Simulation summary

When a Tb-for-Hf substitution in scheelite-type hafnium germanate is calculated with r2SCAN with HSE06 band edges, the FWHM at 300 K of the luminescence from electron capture by a centre of charge 0 is 0.73 eV.
We ran r2SCAN+U on Li3Fe3CrO8 (space group C2/m) and found that its hole effective mass along b is 0.92 m_0, its mh* (3° from a) is 1.7 m_0 and its hole effective mass at 3° from the c* axis is 7.8 m_0.